DFT results

crystal; space group; case; method; result
orthorhombic Ge4Se9; Pca2_1; Br dopant on a Se site (Br(Se)), site at 0.15 0.34 0.48, multiplicity 4, Wyckoff letter a; r²SCAN+rVV10 with HSE06 band edges; photoluminescence linewidth at 300 K for recombination of a valence-band hole with the defect in charge state 0 0.45 eV
Mg2Cd2TeSe3; C2; Ni on Mg's site; r²SCAN+rVV10 with HSE06 band edges; emission bandwidth at 300 K for electron capture by a center of charge +1 0.27 eV